First-principles data

monoclinic CdHgBeZnS4 in Cm by DFT (PBE) -> unit cell volume 1034 Å³, number of formula units Z 6
cubic LiPdSn2 in Fm-3m by DFT (LDA) -> unit cell volume (Z = 4) 289.3 Å³
hexagonal Nb4Zn3 in P6/mmm by hybrid DFT (HSE06) -> unit-cell volume (Z = 1) 112.2 Å³, volume per atom 16.03 Å³
monoclinic In6P2SbAs3 in Pm by DFT (PBEsol) -> unit cell volume (Z = 1) 338.6 Å³